Formula; Symmetry; Theory; Remark; Volume of the conventional unit cell (12 atoms) [Å³]
BiSeI; Pnma; GGA-PBE; it relaxed far from the starting structure; 454.6